DFT results

| crystal | space group | method | result |
|---|---|---|---|
| CaLi4P2 | #166 | r²SCAN | volume of the conventional unit cell (hexagonal axes) 346.4 Å³; number of atoms in the cell 21 |
| Pt2Sc3Ti | #123 | r²SCAN | volume of the conventional unit cell 111.9 Å³; number of formula units Z 1 |
| low quartz (silica) | - | Vashishta (force field) | volume of the conventional unit cell 113.2 Å³; number of atoms in the cell 9; volume per atom 12.58 Å³ |
| Ru5Sc4W | #123 | PBEsol | volume of the conventional unit cell (10 atoms) 156.1 Å³ |
| antiperovskite CTlY3 | - | optB88-vdW | volume of the conventional unit cell (5 atoms) 117.6 Å³; volume per atom 23.51 Å³ |
| Ba5I2In2 | #64 | r2SCAN+rVV10 | volume of the conventional unit cell 1574 Å³; number of formula units Z 4 |
| As2PSn3 | #12 | r2SCAN+rVV10 | volume of the conventional unit cell (Z = 4) 651.7 Å³ |
| Ba24O32Sr7Yb | #160 | r2SCAN0 | volume of the conventional unit cell (hexagonal axes) 3865 Å³; number of formula units Z 3 |
| AlAs3Ga2 | #119 | GFN1-xTB (tight binding) | volume of the conventional unit cell (12 atoms) 278.6 Å³ |
| GePd2Zr | #194 | r²SCAN | volume of the conventional unit cell (8 atoms) 136.2 Å³; volume per atom 17.03 Å³ |
| Pr2TeSe2 | I-42d | r2SCAN+rVV10 | volume of the conventional unit cell (Z = 16) 2299 Å³ |
| MnSe3Sn | #146 | MACE-MPA-0 (machine-learned potential) | volume of the conventional unit cell (hexagonal axes, Z = 6) 745.6 Å³; volume per atom 24.85 Å³ |
| AlGaN2 | #31 | PBEsol | volume of the conventional unit cell 87.43 Å³; number of formula units Z 2 |
| MoTaTiW | #35 | LDA | volume of the conventional unit cell 124.6 Å³; number of atoms in the cell 8; volume per atom 15.57 Å³ |
| Ca2MnO6Tc | #11 | r2SCAN+U | volume of the conventional unit cell (20 atoms) 221.2 Å³; volume per atom 11.06 Å³ |
| AuFe2Ni9 | #123 | r²SCAN | volume of the conventional unit cell 135.8 Å³; number of atoms in the cell 12 |